Simulation summary

CeS4Th (space group P4/mmm) by r2SCAN => G-modulus 27.9 GPa, modulus of elasticity in tension 75.5 GPa, Poisson's ratio 0.36, density ρ 5.72 g/cm3, incompressibility K 87.2 GPa, universal elastic anisotropy index 1.7
Al3OsZr2 (space group P6_3/mmc) by r2SCAN => G-modulus 99 GPa, modulus of elasticity in tension 246 GPa
Pd3Zn5 (space group Cmmm) by r2SCAN => G-modulus 44.2 GPa, modulus of elasticity in tension 120 GPa, Poisson's ratio 0.36, density ρ 9.58 g/cm3, incompressibility K 141 GPa, universal elastic anisotropy index 0.96
LiPaO3 (space group R-3c) by r2SCAN => G-modulus 59 GPa, modulus of elasticity in tension 154 GPa